{"compound": "MgCoRhGa", "space_group": "F-43m", "method": "r2SCAN meta-GGA", "mean-field transition temperature TMF [K]": 536, "Curie-Weiss temperature θCW [K]": -396, "magnon bandwidth [meV]": 324}
{"compound": "La2Mg3Sn4", "space_group": "Cmce, No. 64", "method": "r2SCAN meta-GGA", "N(EF) with SOC [per eV per atom]": 0.40}
{"compound": "Ba3In2O6", "space_group": "I4/mmm, No. 139", "system": "Ba vacancy (V_Ba), 4e position (0, 0, 0.18), grown under conditions most conducive to this defect", "method": "r2SCAN with HSE06 band edges", "remark": "further charges may be stable", "formation energy E_f of the defect with charge -1 for a Fermi level at the top of the valence band [eV]": 4.25, "formation energy E_f of the defect with charge -2 for a Fermi level at the top of the valence band [eV]": 4.85}
{"compound": "Fe3Co2Pt4Ni3", "space_group": "P2/m, No. 10", "method": "EV93", "magnetic moment per atom [Bohr magnetons per atom]": 1.34}
{"compound": "SrIn2O4", "space_group": "Fd-3m", "method": "DFT (PBEsol)", "frequency of the lowest Γ-point optical mode (negative values denote imaginary frequencies) [cm^-1]": 93.93, "orientation-averaged phonon thermal conductivity at 300 K [W/m-K]": 9.611, "average κL at 300 K (isotopically pure) [W/m-K]": 9.622}
{"compound": "Y2Ti2O7", "space_group": "C2/m, No. 12", "system": "at 300 kelvin", "method": "r2SCAN meta-GGA", "third-order anharmonic force in classically sampled thermal configurations as a percent of the harmonic force": 15, "four-phonon scattering as a percentage of all scattering of heat-carrying phonons": 23, "wave-like tunneling share of κL in percent": 13}
{"compound": "ZnSnF6", "space_group": "R-3", "method": "DD-r2SCANH with spin-orbit coupling", "energy by which the lowest direct gap exceeds the band gap with the DD-r2SCANH functional [eV]": 0.00}
{"compound": "MgNiSi", "space_group": "Pnma, No. 62", "method": "r2SCAN meta-GGA", "unscreened plasma energy of the conduction electrons [eV]": 4.71, "minimum Drude plasma frequency over polarization directions [eV]": 3.59, "energy of the lowest-lying plasmon [eV]": 17.32, "localized surface plasmon resonance quality factor −ε1/ε2 at 633 nm": 0.44, "solar absorptance αs (opaque) [%]": 39, "visible light transmittance of a 10 nm film [%]": 35}